{"compound": "RbUBS4", "space_group": "P21/m, No. 11", "method": "r2SCAN", "valence band effective density of states Nv at room temperature [cm^-3]": 8.2e+20, "energy separation to the next valence band of the same spin [eV]": 0.00, "absolute energy difference between the majority- and minority-spin VBMs [eV]": 0.56}
{"compound": "Ra2La2NiW2O12", "space_group": "R-3m, No. 166", "method": "r2SCAN+U", "valence band effective density of states Nv at room temperature [cm^-3]": 2.8e+20, "energy separation to the next valence band of the same spin [eV]": 0.00, "absolute energy difference between the majority- and minority-spin VBMs [eV]": 0.41}